Calculated properties

When ordered Sn0.5Ge0.25Si0.25 (P-4m2, no. 115) (under 2 GPa pressure) is calculated with PBEsol on HSE06 bands+SOC, the electron mobility parallel to c at 300 K is 13630 cm2/V·s.